DFT results

compound; space group; functional; remark; result
La₂RuAuN; P4/mmm; r²SCAN; -; "conventional cell volume (Z = 1) 106.8 Å³; volume per atom 21.36 Å³"
ordered CdSe₀.₂₅Te₀.₇₅; Amm2; PET-OMAD-S (machine-learned potential); -; "unit-cell volume (16 atoms) 522.8 Å³; volume per atom 32.67 Å³"
scheelite-type NaReO₄; -; CHGNet 0.3.0 (machine-learned potential); -; "unit cell volume 357.3 Å³; number of atoms in the cell 24"
Ge₂N₂O; Cmc2₁; PET-OMAD-S (machine-learned potential); -; "unit-cell volume 276.5 Å³; number of atoms in the cell 20"
MoNi3Ag4; R3m; r²SCAN; doubtful; unit cell volume (hexagonal axes, 24 atoms) 350.0 Å³
PmTeCl; P4/nmm; r2SCAN+rVV10; -; "volume of the conventional unit cell 159.8 Å³; number of atoms in the cell 6; volume per atom 26.63 Å³"
Ti₂CrSn₄; Ama2; r²SCAN; -; "cell volume 582.4 Å³; number of atoms in the cell 28"
Cs₂SrTa₂O₇; C2/c; r²SCAN; -; volume of the conventional unit cell (48 atoms) 1003 Å³
AgGaSe₂; P4̄m2; PBEsol; -; "unit cell volume 97.22 Å³; number of formula units Z 1; volume per atom 24.31 Å³"
Bi₅SbO₈(NO₃)₄; P2; optB86b-vdW; -; cell volume V (Z = 1) 386.7 Å³
Mg4Sn3GeAs8; P1; r²SCAN; -; "conventional cell volume 430.3 Å³; number of formula units Z 1"
HfW₂N₃; P3̄m1; PBEsol; -; unit-cell volume (Z = 1) 62.54 Å³
VTaGe; P6̄2m; PBEsol; -; volume of the conventional unit cell (Z = 3) 135.2 Å³
YSF; C2/m; r²SCAN; -; "cell volume V 233.0 Å³; number of formula units Z 4"
VF₄; P2₁/c; r²SCAN; -; cell volume (10 atoms) 127.6 Å³
NiFe7N2; P4/mmm; PET-OMat-S (machine-learned potential); -; "conventional cell volume (Z = 1) 108.6 Å³; volume per atom 10.86 Å³"
YCo₂Si₂; I4/mmm; HSE06; -; "volume of the conventional unit cell 142.7 Å³; number of atoms in the cell 10; volume per atom 14.27 Å³"
Co₁₆BeAl₁₅; Cmmm; r²SCAN; -; unit-cell volume (64 atoms) 717.4 Å³
V₁₆ON; Cmmm; r2SCAN+D3(BJ); -; "unit cell volume (Z = 2) 437.8 Å³; volume per atom 12.16 Å³"
Li₂Ra₂(SO₄)₃; P2₁3; HSE06; -; "volume of the unit cell (Z = 4) 1037 Å³; volume per atom 13.65 Å³"
LaGaO₃; I4/mcm; r²SCAN; -; unit cell volume (20 atoms) 235.0 Å³
MgGeO₂; P4/nmm; vdW-DF-cx; -; "volume of the unit cell 124.7 Å³; number of formula units Z 2"
CdZn₃Se₄; Cm; Stillinger-Weber (force field); -; "unit cell volume 382.5 Å³; number of formula units Z 2; volume per atom 23.91 Å³"
Tl₈S₃I₂; C2/m; r2SCAN+rVV10; -; "unit cell volume 909.0 Å³; number of formula units Z 2"
RbLiP₂O₆; C2; r²SCAN; -; unit-cell volume (20 atoms) 290.4 Å³
HgLiTe; Pnma; PET-OMAD-S (machine-learned potential); -; "unit-cell volume 278.3 Å³; number of formula units Z 4; volume per atom 23.20 Å³"
V6O13; C2/m; PBE; -; volume of the unit cell (38 atoms) 442.4 Å³
CoGaSe₃; P3m1; r2SCAN+rVV10; -; "cell volume V 203.0 Å³; number of atoms in the cell 10; volume per atom 20.30 Å³"
SnSi₃C₂Ge₂; Cm; PBEsol; -; "volume of the unit cell 254.4 Å³; number of atoms in the cell 16"
Pr2CuScO6; P21/c; r²SCAN; -; unit cell volume (20 atoms) 247.0 Å³
HgIn₂Ga₂As₄S; R3m; r2SCAN+rVV10; -; "unit cell volume (hexagonal axes) 761.4 Å³; number of formula units Z 3; volume per atom 25.38 Å³"
B2 CoGa; Pm3̄m; r²SCAN; -; unit-cell volume (Z = 1) 23.30 Å³